CoPdAg2In (P3m1, no. 156) by r2SCAN (remark: another spin order may be lower) => total magnetic moment per formula unit 2.11 μB
La10Bi8O27 (P1, no. 1) by HSE06 => total magnetic moment 0.00 μB/formula unit
CsNdO2 (P63/mmc, no. 194) by r2SCAN (remark: 4f moments left out) => total spin moment 0.00 μB per formula unit
Y2Mn2IrRuGe4 (C222, no. 21) by HSE12 (remark: another spin order may be lower) => net magnetic moment 7.18 μB per formula unit
SrBaZrVO6 (F-43m, no. 216) by LDA (remark: another spin order may be lower) => total magnetic moment 0.91 μB per formula unit
Rb2MoBr4 (P4/mmm, no. 123) by r2SCAN+U => net moment per formula unit 0.00 μB
Na2YPuO6 (R3, no. 146) by r2SCAN+U => magnetic moment 0.00 μB/formula unit
LaPdCrO6 (P-31c, no. 163) by r2SCAN => total magnetic moment 1.00 μB/formula unit
CrN (chromium nitride) (I4/mmm, no. 139) by GAM => net moment m per formula unit 0.00 μB
U2N2ICl (P4mm, no. 99) by r2SCAN => magnetic moment 4.00 μB per formula unit
K2RuO4 (potassium ruthenate) (Pnma, no. 62) by r2SCAN => net magnetic moment 0.00 μB/formula unit
TiV7 (R-3m, no. 166) by PBEsol => net moment per formula unit 0.00 μB
CoAg (R-3m, no. 166) by PBE (remark: another spin order may be lower) => total spin moment 1.76 μB per formula unit
Mn5Ir (Cmmm, no. 65) by r2SCAN => magnetic moment 3.01 μB per formula unit
Pd2Ir2S5 (P1, no. 1) by r2SCAN+rVV10 => total magnetic moment per formula unit 0.00 μB
Hf2TiNi9 (R-3m) by r2SCAN => net magnetisation 0.00 μB per formula unit
BaZnO2 (barium zincate) (P3121, no. 152) by r2SCAN+rVV10 => total spin moment 0.00 μB per formula unit
LiI3 (R32, no. 155) by r2SCAN+D4 => net moment per formula unit 0.00 μB
BaIrGa3 (Imma, no. 74) by r2SCAN => net moment m per formula unit 0.00 μB
Y5Co3 (I4/mcm, no. 140) by r2SCAN => magnetic moment per formula unit 1.05 μB
Cr2O3 (chromia) (Immm, no. 71) by PBEsol+U (remark: not the ground state) => net moment m per formula unit 6.0 μB
Mn2Sc3In2Ti4N8 (P-3m1, no. 164) by r2SCAN => total spin moment per formula unit 0.00 μB
Zn16PbSn7Si8P32 (P-4, no. 81) by r2SCANh => magnetic moment per formula unit 0.00 μB
FeNiB (Ima2) by PBEsol => net magnetisation 2.18 μB per formula unit
glaserite-type Tl2MoO4 (P-3m1) by r2SCAN => magnetic moment 0.00 μB per formula unit
LaRhGe (P213, no. 198) by r2SCAN => magnetic moment 0.00 μB/formula unit
Sc3Ru2Fe (Cmmm, no. 65) by HISS (remark: another spin order may be lower) => magnetic moment per formula unit 1.99 μB
CuPt-ordered In2SbAs by r2SCAN+rVV10 => net moment per formula unit 0.00 μB
ErThRh2Ga4 (Amm2, no. 38) by r2SCAN (remark: 4f moments left out) => net moment m per formula unit 0.00 μB
Ba2MnB2O6 (C2/m, no. 12) by r2SCAN (remark: not the ground state) => net magnetic moment 5.00 μB/formula unit
Co2IrAl4 (R-3m, no. 166) by r2SCAN => magnetic moment 0.00 μB/formula unit
Mn7Al2O6 (C2/m, no. 12) by r2SCAN (remark: another spin order may be lower) => magnetic moment per formula unit 27.52 μB